crystal, space group, functional, interband ε_2 averaged over 800–2500 nm
BaRhSn, C2/m, DFT-r2SCAN, 23
Ir4RhV, Cmmm, DFT-r2SCAN, 89